First-principles data

Q: What does r2SCAN give for SiO2 (I-42d) (at 300 K)?
A: The isochoric heat capacity is 1.64 MJ/(m³ K).

Q: What does r2SCAN give for hexagonal Ba3Ta6Si4O26 (P-62m) (temp. 600 K)?
A: The isochoric heat capacity is 2.66 MJ/(m³ K).

Task: estimate the r2SCAN result for monoclinic SbB3O6 (C2) (temp. 300 K).
Answer: isochoric heat capacity 2.11 MJ/(m³ K)